ordered Cs0.5K0.5NbO3 in Amm2 was studied in MS0, where its theoretical direct band gap equals 4.104 eV. Within HLE17, PbZn2SeTe2 in P3m1 is found to have a theoretical direct band gap of 1.644 eV. ZnS in P42/mnm was studied in HISS+SOC, where its theoretical direct band gap equals 4.021 eV. Measurements on ZnS (zinc blende, F-43m) find a band gap of 3.68 eV (direct, bulk). Within r2SCANh, Li4CaBi2 in R-3m is found to have a theoretical direct band gap of 2.002 eV. Within HSE06 hybrid DFT, CsRbSn2O3 in R-3m (-2.4% (10-10) biaxial strain) is found to have a theoretical direct band gap of 1.708 eV, an energy relative to the unstrained structure of 5.109 meV atom⁻¹ and an average in-plane stress (σxx + σyy)/2 (tensile > 0) of -1.396 GPa. MgGa2SSe3 in P1 was studied in HSE06 hybrid DFT, where its theoretical direct band gap equals 3.089 eV and its mh* (harmonic average over directions) equals 0.495 m_0. Within DFT (PBEsol), LiCd2GaS4 in I-4 (+3% biaxial strain in the (001) plane) is found to have a theoretical direct band gap of 1.655 eV. the Ba4BiI5(100) surface in Immm (5.2 Å thick layer) was studied in HSE12s, where its theoretical direct band gap equals 1.931 eV.